Calculated properties

Calculations on trigonal DyAl2Si2 in P-3m1, No. 164 with DFT-r2SCAN yield a modulus of rigidity (G) of 47.1 GPa, a Young modulus of 119 GPa, a Poisson ratio (ν) of 0.27, a volumetric mass density of 4.55 g cm⁻³, a bulk modulus of 84.8 GPa and a universal anisotropy of 0.60.
Calculations on tetragonal W2Ru5AlB2 in P4/mbm, No. 127 with DFT-r2SCAN yield a real part ε_1 of the complex permittivity for 633 nm light of 12 and an absorptive part ε_2 of the complex permittivity for 633 nm light of 29.
Calculations on tetragonal Ti5Te4(100) on a tetragonal Nb5Te4(100) substrate, fit 3 with r2SCAN+rVV10 yield an ideal work of separation (W_sep) of 1.57 J/m², a shortest interatomic distance across the interface of 2.71 Å and a contact potential difference Φ(Ti5Te4) − Φ(Nb5Te4) of -0.375 eV.
With DFT-HSE06, we obtain for cubic ordered Mg0.75Zn0.25Se in P-43m, No. 215 a theoretical E_g of 3.22 eV.